DFT results

Calculations on Zn2SeS (Pmc21) with PBEsol yield a unit cell volume of 166.3 Å³, a number of formula units Z of 2 and a volume per atom of 20.78 Å³.
With rev-vdW-DF2, we obtain for BaCuSn (Imm2, #44) a unit cell volume of 347.1 Å³ and a number of formula units Z of 4.
Calculations on MoN (P6_3/mmc, #194) with r2SCAN yield a unit cell volume (Z = 4) of 79.90 Å³ and a volume per atom of 9.987 Å³.
Calculations on Ca2CrN3 (P-1, #2) with LDA yield a unit cell volume (Z = 2) of 155.9 Å³.
Calculations on FeCoPt (P6_3/mmc, #194) with PBEsol yield a unit cell volume of 74.71 Å³ and a number of formula units Z of 2.
Calculations on Mg2ZnCd3S2Se4 (P1) with r2SCAN yield a unit cell volume of 307.9 Å³ and a number of formula units Z of 1.
Calculations on FeCo5Ga4 (P4/mmm, #123) with PBEsol yield a unit cell volume of 113.9 Å³ and a number of atoms in the cell of 10.
Calculations on InGa5P2Sb4 (P3m1, #156) with SG4 yield a unit cell volume (Z = 1) of 316.5 Å³.
With EAM (force field), we obtain for Co3Pt3Cu (Cm, #8) a unit cell volume of 175.7 Å³ and a number of atoms in the cell of 14.
With rev-vdW-DF2, we obtain for Sn2CdO3 (P4/nmm, #129) a unit cell volume of 228.2 Å³ and a number of atoms in the cell of 12.
Calculations on La2Ge2Te (R-3m) with HSE06 yield a unit cell volume (hexagonal axes) of 418.9 Å³ and a number of atoms in the cell of 15.
Calculations on Mg2ZnO3 (Immm, #71) with SevenNet-l3i5 (machine-learned potential) yield a unit cell volume (Z = 2) of 130.5 Å³.
With optPBE-vdW, we obtain for HfZrSb (C2/c, #15) a unit cell volume (24 atoms) of 544.8 Å³.
With r2SCAN, we obtain for YCo3B2 (P6/mmm, #191) a unit cell volume (6 atoms) of 64.00 Å³ and a volume per atom of 10.67 Å³.
With r2SCAN, we obtain for KGeO6I (P312) a unit cell volume of 132.4 Å³ and a number of formula units Z of 1.
Calculations on NbSSe (P-3m1, #164) with PBE+D3(BJ) yield a unit cell volume of 119.6 Å³ and a number of formula units Z of 2.
With PET-OMat-S (machine-learned potential), we obtain for ZrTi3Si4 (Cmc21) a unit cell volume (32 atoms) of 503.3 Å³.
Calculations on W2Co6Al3Cu (I4mm, #107) with EAM (force field) yield a unit cell volume (Z = 2) of 322.9 Å³.
Calculations on Rb2FeI4 (P2_1, #4) with r²SCAN+rVV10 yield a unit cell volume of 591.8 Å³, a number of formula units Z of 2 and a volume per atom of 42.27 Å³.
Calculations on Sr2ScO3F (P4/nmm) with r2SCAN yield a unit cell volume (Z = 2) of 210.6 Å³ and a volume per atom of 15.04 Å³.
Calculations on La2Pt4Ga3Sn (P-4m2, #115) with r2SCAN yield a unit cell volume (10 atoms) of 203.1 Å³.
Calculations on Fr2KScBr2Cl4 (I4/mmm, #139) with PBEsol yield a unit cell volume (Z = 2) of 675.6 Å³.
With r²SCAN+D3(BJ), we obtain for GaS (R3m, #160) a unit cell volume (hexagonal axes) of 256.9 Å³, a number of formula units Z of 6 and a volume per atom of 21.41 Å³.
With PBE0-1/3, we obtain for Cs2InAs (Amm2, #38) a unit cell volume of 352.4 Å³ and a number of formula units Z of 2.
With r²SCAN+D3(BJ), we obtain for Sn2TiS3Se3 (P3m1, #156) a unit cell volume (Z = 1) of 210.4 Å³.
With r2SCAN, we obtain for TaGaAl2 (I4/mmm) a unit cell volume of 125.0 Å³ and a number of atoms in the cell of 8.
Calculations on CsRbZn2P2 (P-3m1, #164) with PET-OMAD-S (machine-learned potential) yield a unit cell volume of 158.3 Å³ and a number of formula units Z of 1.
Calculations on HfPtSi (Pnma) with MACE-MPA-0 (machine-learned potential) yield a unit cell volume (12 atoms) of 195.1 Å³.
Calculations on PtBiAs (P2_13, #198) with LDA yield a unit cell volume of 250.4 Å³ and a number of formula units Z of 4.
With r²SCANh, we obtain for Ra2HgWO6 (Fm-3m, #225) a unit cell volume of 619.2 Å³ and a number of formula units Z of 4.
Calculations on WIr2In (P4/mmm, #123) with HSE12s+SOC yield a unit cell volume of 62.41 Å³, a number of formula units Z of 1 and a volume per atom of 15.60 Å³.
Calculations on Ca2Ag7 (Cmcm, #63) with PET-OMat-S (machine-learned potential) yield a unit cell volume of 757.8 Å³, a number of atoms in the cell of 36 and a volume per atom of 21.05 Å³.